First-principles data

We ran HSE06 on Ta3In (P4/mmm) and found that its conventional cell volume is 74.78 Å³ and its number of formula units Z is 1. When monoclinic Ga4TaNb3O16 (C2) is calculated with MACE-MPA-0 (machine-learned potential), the volume of the conventional unit cell is 532.0 Å³ and the number of formula units Z is 2. We ran r2SCAN on tetragonal Cd3Pt4In (I4/mmm) and found that its volume of the unit cell is 274.0 Å³ and its number of formula units Z is 2. When rhombohedral Ga4AlN2As3 (R3m) is calculated with HSE06, the conventional cell volume (hexagonal axes) is 538.2 Å³, the number of atoms in the cell is 30 and the volume per atom is 17.94 Å³. When hexagonal HoCd2 (P6/mmm) is calculated with r2SCAN, the cell volume V is 71.31 Å³ and the number of atoms in the cell is 3. We ran PBE+D3(BJ) on BiSe3 (P4/mmm) and found that its unit-cell volume (Z = 1) is 101.4 Å³. When cubic CsMnBO3 (P213) is calculated with PBE+U, the unit-cell volume (Z = 4) is 401.0 Å³. When hexagonal Al5C3N (P63mc) is calculated with r2SCAN, the volume of the conventional unit cell (18 atoms) is 203.2 Å³ and the volume per atom is 11.29 Å³. We ran r2SCAN on monoclinic Ca5P8 (C2/m) and found that its unit-cell volume (Z = 2) is 583.7 Å³. When cubic Sc2RhPd (Fm-3m) is calculated with PBEsol, the volume of the unit cell is 268.6 Å³ and the number of atoms in the cell is 16. We ran optPBE-vdW on CuAuLi8 (I41/a) and found that its conventional cell volume (40 atoms) is 643.2 Å³. When tetragonal La2AgIn (P4/mmm) is calculated with r2SCAN, the unit cell volume (4 atoms) is 117.4 Å³.